| Crystal | Space group | Theory | Result |
|---|---|---|---|
| 57R-SiC | R3m | MACE-MPA-0+D3(BJ) (machine-learned potential) | cell volume (hexagonal axes) 1180 Å³; number of formula units Z 57 |
| BP | P6₃/mmc | PBE+D3(BJ) | volume of the conventional unit cell 61.34 Å³; number of atoms in the cell 4 |